Computed values

Compound  Symmetry  System  Theory  Remark  Electron effective mass m* [m0]  experimental value
TiGeO4  I-4, tetragonal  +1.5% biaxial strain in the (001) plane  HSE  doubtful  3.48  -
BaPr2Sc2O7  P42/mnm, tetragonal  -  r²SCAN  -  0.84  -
Rb2USnS4  P2/m, monoclinic  -  r2SCAN+rVV10  -  7.30  -
36H-SiC  -  -2.25% biaxial strain in the (0001) plane, other dimensions held  GFN1-xTB (tight binding)  -  0.74  unstrained SiC (α, P63mc): electron mass = 0.6 m_e (averaged effective mass)